MgRh2Sb (space group Fm-3m) by r2SCAN+rVV10 -> M_tot per f.u. 0.82 μB
Zn2Ge3O8 (space group C2/m) by r²SCAN -> M_tot per f.u. 0.00 μB
FeCoNi3 (space group Cmcm) by OFR2 -> M_tot per f.u. 6.39 μB
Lu3BS6 (space group Cmc21) by r2SCAN+D3 -> M_tot per f.u. 0.00 μB
LaCu4Ga (space group Cmmm) by r²SCAN -> M_tot per f.u. 0.00 μB
Ag2CdZn (space group P4/mmm) by r²SCAN -> M_tot per f.u. 0.00 μB
Cd3CoS4 (space group Amm2) by r²SCAN (remark: another spin order may be lower) -> M_tot per f.u. 3.00 μB
Tl2SiF6 (space group Fm-3m) by r2SCAN+rVV10 -> M_tot per f.u. 0.00 μB
NdSbTe (space group P4/nmm) by r2SCAN+rVV10 (remark: 4f moments left out) -> M_tot per f.u. 0.00 μB
SrNbO2N (space group Pmc2_1) by r2SCANh -> M_tot per f.u. 0.00 μB
NaPtGe (space group Pnma) by r²SCAN -> M_tot per f.u. 0.00 μB
FeRhPd (space group P4/nmm) by TM (remark: another spin order may be lower) -> M_tot per f.u. 3.27 μB